First-principles data

Mn$_5$NbSc$_2$B$_2$ (P4/mbm)
functional: r²SCAN
unit-cell volume (20 atoms): 264.0 Å³
volume per atom: 13.20 Å³

PtAl (P4/mmm)
functional: PBEsol
volume of the unit cell: 28.66 Å³
number of atoms in the cell: 2

ordered Cd$_{0.2}$Hg$_{0.8}$S$_{0.6}$Te$_{0.4}$ (Cm)
functional: HSE06
volume of the unit cell: 587.1 Å³
number of atoms in the cell: 20
volume per atom: 29.35 Å³

As (Im$\bar{3}$m)
functional: PBE+D3(BJ)
unit cell volume: 36.34 Å³
number of atoms in the cell: 2
volume per atom: 18.17 Å³